Computed values

MgO in Fm-3m
functional: DFT (r2SCAN)
directional harmonic mean hole mass ⟨1/mh*⟩⁻¹: 0.880 m_e

MnF2 in P-31m
functional: r²SCANh
magnetic moment per atom: 0.56 Bohr magnetons per atom